{"formula": "Pd3Nb2Te8", "sg": "Pbam", "xc": "r2SCAN", "unit cell volume (Z = 2) [Å³]": 734.1, "volume per atom [Å³]": 28.24}
{"formula": "C6 Sc1", "sg": "No. 166", "xc": "r2SCAN", "volume of the unit cell (hexagonal axes, Z = 3) [Å³]": 193.0}
{"formula": "Al1 Au6 Ca4 Ga7 In2", "sg": "No. 121", "xc": "PBEsol", "volume of the unit cell [Å³]": 814.3, "number of formula units Z": 2}
{"formula": "LaAsSe", "sg": "P21/m", "xc": "r2SCAN+rVV10", "volume of the conventional unit cell (Z = 2) [Å³]": 152.8}
{"formula": "Al5 Cu3 Ni2", "sg": "No. 8", "xc": "PBEsol", "cell volume V (20 atoms) [Å³]": 262.9}
{"formula": "Cd1 N2 Zr1", "sg": "No. 156", "xc": "HSE06", "conventional cell volume (Z = 1) [Å³]": 55.06}
{"formula": "Ga5 In3 O20 Zn8", "sg": "No. 160", "xc": "r2SCAN", "unit cell volume (hexagonal axes) [Å³]": 1248, "number of formula units Z": 3}
{"formula": "Ca2 In2 O5", "sg": "No. 46", "xc": "r2SCAN", "unit cell volume [Å³]": 510.1, "number of formula units Z": 4}
{"formula": "C12H10N2Te2", "sg": "No. 1", "xc": "LDA", "unit cell volume [Å³]": 279.0, "number of formula units Z": 1, "volume per atom [Å³]": 10.73}
{"formula": "Co5 Fe1 Ga4", "sg": "No. 123", "xc": "r2SCAN", "unit cell volume [Å³]": 116.4, "number of atoms in the cell": 10}
{"formula": "Li1 Na1 S2", "sg": "No. 187", "xc": "PBEsol", "conventional cell volume (16 atoms) [Å³]": 304.2}
{"formula": "C1 Cl1 La1 N2", "sg": "No. 11", "xc": "PBEsol", "unit cell volume (Z = 2) [Å³]": 155.4}
{"formula": "Cs4 S4 Sn1", "sg": "No. 215", "xc": "PET-MAD-S 1.6 (machine-learned potential)", "unit cell volume [Å³]": 345.1, "number of formula units Z": 1, "volume per atom [Å³]": 38.34}
{"formula": "Ag2 Cu1 P1 S4", "sg": "No. 31", "xc": "r2SCAN", "volume of the unit cell (Z = 2) [Å³]": 317.9}
{"formula": "Ag1 F5 Ga1 Rb1", "sg": "No. 47", "xc": "PBEsol+D3", "cell volume (Z = 1) [Å³]": 132.2}
{"formula": "As1 Cl1 O4 Th1", "sg": "No. 15", "xc": "r2SCAN", "cell volume V [Å³]": 604.2, "number of atoms in the cell": 28, "volume per atom [Å³]": 21.58}
{"formula": "rhombohedral Bi", "sg": "R-3m", "xc": "PBEsol", "volume of the unit cell (hexagonal axes, 6 atoms) [Å³]": 206.5}
{"formula": "Pt3 Sc3 Zn2", "sg": "No. 193", "xc": "r2SCAN", "volume of the unit cell (16 atoms) [Å³]": 285.6}
{"formula": "K1 Na1 O4 S1", "sg": "No. 63", "xc": "r2SCAN", "cell volume V [Å³]": 397.9, "number of atoms in the cell": 28}
{"formula": "PbCdGeSe4", "sg": "I-4", "xc": "PET-MAD-S 1.6 (machine-learned potential)", "conventional cell volume (14 atoms) [Å³]": 447.6}
{"formula": "V3Re5", "sg": "P4/mmm", "xc": "r2SCAN", "volume of the unit cell (8 atoms) [Å³]": 112.3}
{"formula": "TiWAlC", "sg": "P-3m1", "xc": "PBEsol", "unit-cell volume [Å³]": 105.9, "number of formula units Z": 2}
{"formula": "Ga2 Ge1 Se2 Te2", "sg": "No. 119", "xc": "r2SCAN", "unit cell volume [Å³]": 345.3, "number of atoms in the cell": 14}
{"formula": "Cd2 Pb3 S5", "sg": "No. 12", "xc": "PET-MAD-S 1.6+D3(BJ) (machine-learned potential)", "conventional cell volume [Å³]": 474.5, "number of formula units Z": 2, "volume per atom [Å³]": 23.72}
{"formula": "Pt2 Se3 V1", "sg": "No. 11", "xc": "r2SCAN+rVV10", "cell volume (12 atoms) [Å³]": 250.3, "volume per atom [Å³]": 20.86}
{"formula": "Ni3 O4 Sr1", "sg": "No. 223", "xc": "r2SCAN", "volume of the conventional unit cell [Å³]": 169.8, "number of atoms in the cell": 16}
{"formula": "AlSiCN", "sg": "P3m1", "xc": "r2SCAN", "cell volume V (4 atoms) [Å³]": 42.56}
{"formula": "WZ InP", "xc": "AM05", "cell volume (Z = 2) [Å³]": 103.8, "volume per atom [Å³]": 25.94}
{"formula": "InCuAu2Sn2", "sg": "Immm", "xc": "PBEsol", "cell volume (Z = 2) [Å³]": 237.9, "volume per atom [Å³]": 19.82}
{"formula": "Ba2MgF6", "sg": "I4/mmm", "xc": "PBEsol", "unit cell volume (18 atoms) [Å³]": 263.0}
{"formula": "F5 H1 K1 O1 P1", "sg": "No. 4", "xc": "r2SCAN+rVV10", "volume of the conventional unit cell [Å³]": 272.2, "number of formula units Z": 2, "volume per atom [Å³]": 15.12}
{"formula": "Ba4Sr8Mg3In", "sg": "I4mm", "xc": "r2SCAN", "unit cell volume (Z = 2) [Å³]": 1560}